DFT results

Formula; Space group; Case; Method; Result
Fe3 N4 Zn1; P-43m, #215; double counting: following, bands: r2scan, kelvin: 600; r2SCAN+DMFT at 600 K, paramagnetic; "paramagnet's gap by DMFT 0.0 eV; mass enhancement by DMFT 1.47; electronic heat capacity coefficient γ by DMFT, per formula unit 17.8 mJ/(mol K²); lasting local moment by DMFT 0.39 μB; instantaneous local moment by DMFT 1.87 μB"
Nb2SiC; P63/mmc; -; PBEsol+DMFT at 600 K with a fixed double counting, paramagnetic; "paramagnet's gap by DMFT 0.0 eV; mass enhancement by DMFT 1.06; electronic heat capacity coefficient γ by DMFT, per formula unit 3.3 mJ/(mol K²); largest instantaneous local moment along one axis by DMFT 1.69 μB; paramagnet's largest lasting local moment along one axis by DMFT 0.09 μB"
Heusler Co2FeGe; Fm-3m; -; PBEsol+DMFT at 600 K with a fixed double counting, paramagnetic; "paramagnet's gap by DMFT 0.0 eV; largest instantaneous local moment along one axis by DMFT 2.76 μB; paramagnet's largest lasting local moment along one axis by DMFT 2.57 μB"
Co1 Li2 N1; P-3m1, #164; double counting: fixed, bands: r2scan, kelvin: 600; r2SCAN+DMFT at 600 K with a fixed double counting, paramagnetic; "paramagnet's gap by DMFT 0.0 eV; largest instantaneous local moment along one axis by DMFT 1.73 μB"